Computed values

At the r2SCAN+U level, HfVSi$_{2}$O$_{7}$ in C2, monoclinic shows a 50 K vibrational entropy of 9 J/(mol K), a 100 K vibrational entropy of 40 J/(mol K), a 200 K vibrational entropy of 111 J/(mol K), a 298 K vibrational entropy of 176 J/(mol K), a 600 K vibrational entropy of 327 J/(mol K) and a 1000 K vibrational entropy of 455 J/(mol K).
According to r2SCAN+rVV10, Ba$_{3}$Ag$_{2}$S$_{4}$ in C2/m, monoclinic has a 50 K vibrational entropy of 60.3 J/(mol K), a 100 K vibrational entropy of 151.2 J/(mol K), a 200 K vibrational entropy of 280.8 J/(mol K), a 298 K vibrational entropy of 365.4 J/(mol K), a 600 K vibrational entropy of 518.4 J/(mol K) and a 1000 K vibrational entropy of 632.7 J/(mol K).
According to r²SCAN, ScCrS$_{3}$ in R$\bar{3}$, rhombohedral has a 50 K vibrational entropy of 6.0 J/(mol K), a 100 K vibrational entropy of 29.0 J/(mol K), a 200 K vibrational entropy of 83.0 J/(mol K), a 298 K vibrational entropy of 124.5 J/(mol K), a 600 K vibrational entropy of 206.5 J/(mol K) and a 1000 K vibrational entropy of 269.0 J/(mol K).
According to r2SCAN+rVV10, Fe2P-type barium iodide (BaI2) has a 50 K vibrational entropy of 41.4 J/(mol K), a 100 K vibrational entropy of 84.3 J/(mol K), a 200 K vibrational entropy of 133.5 J/(mol K), a 298 K vibrational entropy of 162.9 J/(mol K), a 600 K vibrational entropy of 215.1 J/(mol K) and a 1000 K vibrational entropy of 253.2 J/(mol K). As measured, BaI2 (Pnma) has a standard entropy of 165 J/(mol K) (298 K).
At the r²SCAN level, NbMnGe in P$\bar{6}$2m, hexagonal shows a 50 K vibrational entropy of 5.1 J/(mol K), a 100 K vibrational entropy of 24.0 J/(mol K), a 200 K vibrational entropy of 60.9 J/(mol K), a 298 K vibrational entropy of 87.6 J/(mol K), a 600 K vibrational entropy of 137.7 J/(mol K) and a 1000 K vibrational entropy of 175.5 J/(mol K).
According to r2SCAN+rVV10, BaYTe₂F in #123 has a 50 K vibrational entropy of 44.5 J/(mol K), a 100 K vibrational entropy of 100.5 J/(mol K), a 200 K vibrational entropy of 174.0 J/(mol K), a 298 K vibrational entropy of 220.5 J/(mol K), a 600 K vibrational entropy of 305.5 J/(mol K) and a 1000 K vibrational entropy of 368.5 J/(mol K).
According to r²SCAN, ErRu₂Ge₂ in #139 has a 50 K vibrational entropy of 20.0 J/(mol K), a 100 K vibrational entropy of 59.0 J/(mol K), a 200 K vibrational entropy of 124.0 J/(mol K), a 298 K vibrational entropy of 168.5 J/(mol K), a 600 K vibrational entropy of 252.5 J/(mol K) and a 1000 K vibrational entropy of 315.5 J/(mol K).
According to r²SCAN, V2Co21B6 in Fm-3m has a 50 K vibrational entropy of 20 J/(mol K), a 100 K vibrational entropy of 133 J/(mol K), a 200 K vibrational entropy of 406 J/(mol K), a 298 K vibrational entropy of 629 J/(mol K), a 600 K vibrational entropy of 1088 J/(mol K) and a 1000 K vibrational entropy of 1447 J/(mol K).
According to r2SCAN+rVV10, Fe$_{2}$TaTe$_{3}$ in P2$_{1}$/m, monoclinic has a 50 K vibrational entropy of 31.8 J/(mol K), a 100 K vibrational entropy of 87.6 J/(mol K), a 200 K vibrational entropy of 172.2 J/(mol K), a 298 K vibrational entropy of 228.0 J/(mol K), a 600 K vibrational entropy of 330.0 J/(mol K) and a 1000 K vibrational entropy of 405.6 J/(mol K).
According to r²SCAN, KNaEuTaO5 in P4/nmm has a 50 K vibrational entropy of 20.7 J/(mol K), a 100 K vibrational entropy of 65.7 J/(mol K), a 200 K vibrational entropy of 151.2 J/(mol K), a 298 K vibrational entropy of 218.7 J/(mol K), a 600 K vibrational entropy of 357.3 J/(mol K) and a 1000 K vibrational entropy of 468.0 J/(mol K).
At the r²SCAN level, MgHgS2 in Pna21 shows a 50 K vibrational entropy of 27.2 J/(mol K), a 100 K vibrational entropy of 56.0 J/(mol K), a 200 K vibrational entropy of 104.0 J/(mol K), a 298 K vibrational entropy of 138.4 J/(mol K), a 600 K vibrational entropy of 204.8 J/(mol K) and a 1000 K vibrational entropy of 254.8 J/(mol K).
According to r2SCAN+rVV10, AuSiF$_{6}$ in P$\bar{1}$, triclinic has a 50 K vibrational entropy of 21.6 J/(mol K), a 100 K vibrational entropy of 56.8 J/(mol K), a 200 K vibrational entropy of 122.4 J/(mol K), a 298 K vibrational entropy of 176.8 J/(mol K), a 600 K vibrational entropy of 296.8 J/(mol K) and a 1000 K vibrational entropy of 393.6 J/(mol K).
At the r²SCAN level, dichromium trisulfide (Cr$_{2}$S$_{3}$) in P$\bar{3}$1c, trigonal shows a 50 K vibrational entropy of 5.0 J/(mol K), a 100 K vibrational entropy of 25.0 J/(mol K), a 200 K vibrational entropy of 75.5 J/(mol K), a 298 K vibrational entropy of 116.0 J/(mol K), a 600 K vibrational entropy of 197.0 J/(mol K) and a 1000 K vibrational entropy of 259.5 J/(mol K).
According to r2SCAN+U, Na$_{1.5}$Li$_{1.5}$FeF$_{6}$ fluoride garnet has a 50 K vibrational entropy of 15 J/(mol K), a 100 K vibrational entropy of 60 J/(mol K), a 200 K vibrational entropy of 154 J/(mol K), a 298 K vibrational entropy of 231 J/(mol K), a 600 K vibrational entropy of 388 J/(mol K) and a 1000 K vibrational entropy of 511 J/(mol K).
At the r²SCAN level, Zr(AsO4)F in C2/m shows a 50 K vibrational entropy of 7.0 J/(mol K), a 100 K vibrational entropy of 30.8 J/(mol K), a 200 K vibrational entropy of 85.4 J/(mol K), a 298 K vibrational entropy of 132.3 J/(mol K), a 600 K vibrational entropy of 233.8 J/(mol K) and a 1000 K vibrational entropy of 317.1 J/(mol K).
At the r²SCAN level, Ba$_{3}$Mo$_{2}$O$_{9}$ in R$\bar{3}$c, rhombohedral shows a 50 K vibrational entropy of 46 J/(mol K), a 100 K vibrational entropy of 125 J/(mol K), a 200 K vibrational entropy of 256 J/(mol K), a 298 K vibrational entropy of 357 J/(mol K), a 600 K vibrational entropy of 570 J/(mol K) and a 1000 K vibrational entropy of 741 J/(mol K).